Computed values

r²SCAN run on La3Rh9B2As in P-3m1 finished: B 2p PDOS per atom integrated over occupied states = 2.3, occupied B 2p band center relative to the Fermi level = -4.37 eV, As 4s PDOS per atom integrated over occupied states = 1.4, occupied As 4s band center relative to the Fermi level = -12.80 eV, As 4p PDOS per atom integrated over occupied states = 3.4, occupied As 4p band center relative to the Fermi level = -4.99 eV
r²SCAN run on InGaAl2N4 in P-42m finished: harmonic mean of the directional hole effective masses = 0.515 mₑ
r²SCAN+D3(BJ) run on AgCd2GaSe4 in Cm finished: calculated energy separation between the highest filled and lowest empty states = 0.150 eV
r²SCAN run on ZrNiSb in P-6m2 finished: N(E_F) including spin-orbit coupling = 0.75 per eV per atom
r²SCAN+SOC run on Zr2Ni15Zn2 in R-3m finished: orbital moment μ_L of Zr for spins parallel to the c axis = -0.004 μ_B
r²SCAN run on CsHgSb in Pbca, (010) surface finished: γ_surf = 0.12 J/m2
r²SCAN+rVV10 run on a-(Ta2O5)0.587(ZrO2)0.333(SiO2)0.079 (remark: a learned potential made the glass; this method failed its lab check; its conductivities tend to be low) finished: Allen–Feldman thermal conductivity κ_AF at 300 K = 0.680 W m-1 K-1, thermal diffusivity at 300 K = 0.309 mm²/s
r²SCAN run on Mn2AsPSe8 in P-1 (remark: doubtful: it includes the strain energy of another functional's geometry) finished: alloy formation enthalpy from the C2/m parent compounds MnAsSe4 and MnPSe4 = 1.321 meV/atom
PBEsol run on HfTi2SiC4 in P3m1 finished: Debye temperature derived from elastic moduli = 450.9 K
r²SCAN+rVV10 and r²SCAN run on SrTe2F10 in C2/c finished: electron Fröhlich coupling constant = 5.97, Frohlich coupling strength for holes = 8.93, average LO phonon energy = 40 meV
TASK run on C17H13F3O5S in P-1, at 2 GPa (remark: doubtful) finished: average electron effective mass = 4.53 mₑ
PBEsol run on Hf4AsC2S in P-6m2 finished: lowest optical phonon frequency at Γ (imaginary shown as negative) = 79.02 1/cm, ab-plane electron-phonon resistivity at 300 K = 19.96 uOhm cm, phonon-induced electrical resistivity in the c direction at 300 K = 42.30 uOhm cm, electron-phonon coupling constant λ = 0.311, electron mean free path λ (300 K) = 8.470 nm